Calculations on orthorhombic In1 Sb1 Te3 (Pnma) with r2SCAN+rVV10 yield a me* along b of 0.25 m_0, an electron mass parallel to the c-axis of 0.44 m_0 and an electron effective mass along a of 0.55 m_0.
With r2SCAN+rVV10, we obtain for amorphous aluminum niobium oxide (Al0.73Nb0.27O1.77) (remark: a learned potential made the glass) an electronic dielectric constant of 3.49 and a static dielectric constant of 12.7.
Calculations on rhombohedral S5 Se3 Sn3 Ti1 (R3m) with GGA-PBEsol yield a lowest optical phonon frequency at Γ (imaginary shown as negative) of -34.47 1/cm.
Calculations on trigonal Br1 Ge1 I1 (P3m1) with HSE yield a theoretical bandgap in the monolayer limit of 3.05 eV.
Calculations on monoclinic As4 Hf1 Ni3 Pd1 Ti1 Zr1 (Pm) with r2SCAN+SOC (remark: The undoped crystal's own electrons and holes change the coefficient by 10 μV/K or more up to 10²⁰ per cm³ at 300 K, up to 10²¹ at 600 K and up to 10²¹ at 900 K, and the second set's often at heavier doping and lower temperature too. Those values, of which some even have their sign reversed, hang on the overlap, and on giving electrons and holes the same relaxation time. r2SCAN can close a real gap. HSE06 gives these bands no gap) yield a Seebeck coefficient α at 300 K without doping of -6 μV K⁻¹, a Seebeck coefficient α at 600 K without doping of -11 μV K⁻¹ and a Seebeck coefficient α at 900 K without doping of -13 μV K⁻¹.
Calculations on tetragonal Au-Cd-Zn compound Au2CdZn (P4/mmm) (initial space group Cmmm) with MS1 yield a ΔHf of -0.2 eV/atom.
With HSE06+D3(BJ), we obtain for HfTiVTe6 (P3m1) (-1.6% biaxial strain in the (0001) plane) a theoretical bandgap of 0.0 eV.
Calculations on orthorhombic Dy3Co6Ge5 (dysprosium cobalt germanide) (Immm) with r²SCAN yield an atomic volume of 16 Å^3/atom.
With r2SCAN+rVV10, we obtain for orthorhombic C1 Mn5 P2 (Pnma) (without spin polarization) a ΔHf of 0.0 eV/atom.
With r2SCAN+rVV10, we obtain for tetragonal BaCa3Se4 (barium calcium selenide) (P4/mmm) (evaluated at temperature T = 300 K) a heat-carrier mean free path (median) of 26 nm, a median group velocity of heat-carrying phonons of 2.3 km/s and a median τph (heat carriers) of 9.9 ps.
Calculations on MgV3O7 (Pnma) with HSE yield a theoretical smallest direct band-gap energy Eg,dir of 3.83 eV.
Calculations on trigonal HfTi3C2 (hafnium titanium carbide) (P-3m1) with r²SCAN yield a nearest-neighbour Ti–C distance of 2.13 Å and a nearest-neighbour Hf–C distance of 2.23 Å.
With r2SCAN+rVV10 with HSE06 band edges, we obtain for an As monovacancy in tetragonal In2AlAs3 (indium aluminum arsenide) (I-4m2) (Wyckoff 2c, x = 0, y = 0.5, z = 0.25, in the chemical potential limit that most favors the defect) (remark: further charges may be stable) an E_f(q = +1, EF = E_VBM) of 1.37 eV, an E_f(q = -1, EF = E_VBM) of 2.51 eV, an E_f(q = -2, EF = E_VBM) of 4.03 eV and an E_f(q = -3, EF = E_VBM) of 5.57 eV.
With r2SCAN+SOC, we obtain for n-type carriers in hexagonal bismuth tellurochloride (P63mc) (remark: The undoped crystal's own electrons and holes change the coefficient by 10 μV/K or more up to 10¹⁸ per cm³ at 900 K, and the second set's often at heavier doping and lower temperature too. Those values hang on the gap, and on giving electrons and holes the same relaxation time. r2SCAN usually makes a gap too narrow. HSE06 gives these bands a gap of 0.78 eV) a maximum power factor divided by relaxation time at 300 K of 2.6 ×10¹⁰ W/(m K² s), a maximum power factor divided by relaxation time at 600 K of 8.1 ×10¹⁰ W/(m K² s) and a maximum power factor divided by relaxation time at 900 K of 14 ×10¹⁰ W/(m K² s).
With Boltzmann equation in the hybrid HSE06, we obtain for hexagonal K1 O7 Sb1 Zn4 (P63mc) (temperature: 300) a direction-averaged lattice thermal conductivity κ_lat at 300 K from the HSE06 phonon BTE of 5.77 W/m·K, a HSE06-BTE phonon thermal conductivity at 300 K, minimised over all directions of 5.40 W/m·K, a max-to-min anisotropy ratio of the phonon thermal conductivity at 300 K from HSE06 BTE calculations of 1.10, a mean frequency-normalised phonon linewidth at 300 K from HSE06 Boltzmann transport of 2.03 % and a relative coherence contribution to the lattice thermal conductivity at 300 K (BTE, HSE06) of 6.98 %.
Calculations on a (110)-oriented tetragonal Nb-Ni compound Nb8Ni surface (I4/mmm) (20.3-Å-thick slab) with HSE yield a theoretical bandgap of 0.0 eV.
With r2SCAN+U, we obtain for triclinic Cr3 Mn1 O24 P6 (P1) a me* (12° from [1−1−1]) of 3.1 m_0, a me* (8° from [01−1]) of 8.0 m_0 and a me* (11° from [111]) of 8.7 m_0.
With r²SCAN, we obtain for CdH2F4 (Fddd) a ΔHf of -2.0 eV/atom.
Calculations on tetragonal N1 Sb2 Sc4 (I4/mmm) with r²SCAN yield a magnetization of 0.10 T and an electron spin polarisation at εF of -35 %.
With r²SCAN, we obtain for monoclinic La2ScAlS6 (lanthanum scandium aluminum sulfide) (P21/c) a Fröhlich electron-phonon coupling parameter for holes of 1.46, a h⁺ polaron binding energy of 62 meV, a hole polaron effective mass of 0.84 m_0 and an average LO phonon energy of 41 meV.
Calculations on tetragonal Fe-Co-Pt compound FeCoPt2 (P4/mmm) with r²SCAN yield a magnetic moment per atom of 1.5 Bohr magnetons per atom.
Calculations on orthorhombic InGa2AlAs4 (indium gallium aluminum arsenide) (Amm2) (uniaxial [100] strain of -3%) with HSE yield a theoretical minimum direct band gap of 1.028 eV, an E_strain of 7.711 meV/atom and a σ_uniaxial (tensile > 0) of -3.438 GPa.
With r²SCAN, we obtain for a (010)-oriented surface of orthorhombic Pd6Hg2Sb (palladium mercury antimonide) (Cmmm) an E_vac − EF of 4.7 eV.
With r²SCAN, we obtain for orthorhombic HfRu2TiO8 (hafnium ruthenium titanium oxide) (Cmmm) a lowest optical phonon frequency at Γ (imaginary shown as negative) of 97.14 1/cm.